First-principles data

- ruthenium nitride Ru2N (P6_3/mmc, no. 194): r2SCAN+rVV10 volume of the conventional unit cell (6 atoms) 65.43 Å³
- aluminum niobium oxide Al3NbO7 (Pnma, no. 62): MACE-MPA-0 (machine-learned potential) unit cell volume 599.3 Å³, number of formula units Z 4